First-principles data

- tetragonal Zn2MgS3 (space group I-4m2, No. 119): DFT-PBEsol mean atomic volume 20.3 A^3/atom
- CaCuN (space group Pnma): DFT-r2SCAN theoretical density 4.45 g/cm³, cohesive energy 4.01 eV atom⁻¹, density of states at the Fermi energy 0.281 per eV per atom
- Rb2FeTiO4 (space group C2221): r²SCAN+U mean atomic volume 17.8 A^3/atom
- VSSe, freestanding sheet, keeping the TiSSe lattice: RPBE largest atomic spin magnetic moment 1.113 μ_B